Calculated properties

Compound	Space group	System	Functional	Remark	Surface electron affinity [eV]	lab value
RbCd(CO3)F	P-6m2	(0001) surface, ending in RbF over CdCO3, from the bulk band edges	r2SCAN meta-GGA	-	1.82	-
GaS	C2/m	sheet, 1L	MS1	-	3.23	-
SrTiO$_3$ (011)	Imma	SrO (out of SrO$_2$) termination above O, from the bulk band edges	HSE06 hybrid DFT	-	2.46	SrTiO3 (Pm-3m): surface electron affinity 3.9 eV
LiSrP$_3$O$_9$ (001)	P$\bar{1}$	O termination above O and Sr, from the bulk band edges	HSE06 hybrid DFT	-	1.44	-
VSbO$_5$ (100)	C2/c	O termination above O and VSbO, from the bulk band edges	HSE06 hybrid DFT	-	6.02	-
La6BO6N3	Cmcm	(011) surface, ending in ON (out of LaO2N) over LaO (out of LaO2N) and La, from the bulk band edges	HSE06 hybrid DFT	-	1.98	-
ZrSn3Se8	P2/m	sheet, 2 layers	SOGGA	-	5.73	-
RbLiWO$_4$ (100)	I$\bar{4}$	14.4 Å thick film	r2SCAN+D3(BJ)	-	2.19	-
ordered AgAlSe$_{0.5}$S$_{1.5}$ (110)	C2	Se termination above Al, from the bulk band edges	HSE06 hybrid DFT	-	3.84	-
VO	Pmmn	(010) surface, ending in VO over VO, from the bulk band edges	HSE06 hybrid DFT	-	-0.61	-
CsCdInP2	C2/m	(100) surface, 13.7 Å film	HSE06 hybrid DFT	-	2.53	-
Sm$_3$InS$_6$ (010)	Pnnm	a half layer of In termination above S, from the bulk band edges	r2SCAN meta-GGA	4f levels left out	5.16	-
chalcopyrite ZnSnP$_2$ (001)	I$\bar{4}$2d	a half layer of P termination above ZnSn, from the bulk band edges	HSE06 hybrid DFT	-	3.97	ZnSnP2 (chalcopyrite, I-42d): surface electron affinity 4.25 eV
ordered CdS$_{0.6}$Te$_{0.4}$ (100)	Imm2	6.5 Å thick film	DFT-LDA	-	4.21	-
Ag$_3$P$_{11}$ (11$\bar{1}$)	Cm	a half layer of Ag termination above P, from the bulk band edges	r2SCAN meta-GGA	-	3.84	-
Gd3CdAlS7	P63	(10-10) surface, ending in half a plane of Cd over S, from the bulk band edges	r2SCAN meta-GGA	-	3.02	-
KZnSb (0001)	P6$_3$/mmc	a half layer of K termination above ZnSb, from the bulk band edges	HSE06 hybrid DFT	The ionisation energy lies outside the usual range, so it may be wrong	0.21	-
KO	Cmce	(110) surface, 7.2 Å film	DFT (PBEsol)	-	0.94	-
HfTeSe4	P2/m	sheet, 3 layers	LAK	-	4.50	-
FrScSe$_2$ (11$\bar{2}$0)	P6$_3$/mmc	10.0 Å thick film	r2SCAN meta-GGA	-	2.24	-
SnS (150)	Cmc2$_1$	S termination above Sn and S, from the bulk band edges	r2SCAN+rVV10	-	4.11	SnS (Pnma): surface electron affinity 3.65 eV (single crystal, 300 K, XPS and IPES)
Zn2SnO4	P4122	(110) surface, ending in half a plane of Zn over ZnO, from the bulk band edges	r2SCAN meta-GGA	-	4.34	Zn2SnO4 (Fd-3m): surface electron affinity 4.33 eV
Pb$_2$ZnO$_2$Cl$_2$	C2/m	sheet, 2 layers thick	DFT-LDA	-	3.29	-
SrCd$_2$As$_2$ (10$\bar{1}$2)	P$\bar{3}$m1	As termination above Cd, from the bulk band edges	r2SCAN+rVV10	-	3.73	-
SrVHTeO$_6$ (10$\bar{1}$)	P2$_1$/c	O termination above O (out of VO), Sr (out of SrO), O (out of SrO), Te, V (out of VO), HO and O, from the bulk band edges	HSE06 hybrid DFT	-	2.33	-
BiZn$_2$SbO$_6$ (11$\bar{2}$0)	R3	O termination above 2 O and BiZn$_2$Sb, from the bulk band edges	HSE06 hybrid DFT	-	3.65	-
Zr3SnO8	I-42m	(112) surface, ending in O over O and 2 O, from the bulk band edges	r2SCAN meta-GGA	-	3.06	-
Tl2Zr3OF12	R-3m	(10-14) surface, ending in half a plane of F over half a plane of F and F, from the bulk band edges	r2SCAN meta-GGA	-	3.08	-
rutile GeO$_2$ (210)	P4$_2$/mnm	O termination above Ge, from the bulk band edges	r2SCAN meta-GGA	-	5.68	-
BaGe$_4$O$_9$ (10$\bar{1}$0)	P321	O termination above O and BaGe$_2$O, from the bulk band edges	HSE06 hybrid DFT	-	4.00	-
AsO$_2$ (100)	Pnma	O (out of 3 O) termination above As, 2 O (out of 3 O) and As, from the bulk band edges	r2SCAN+rVV10	-	4.91	-
BaLa$_2$MnS$_5$ (112)	I4/mcm	a half layer of Mn$_2$S$_2$ termination above S, from the bulk band edges	HSE06 hybrid DFT	-	3.47	-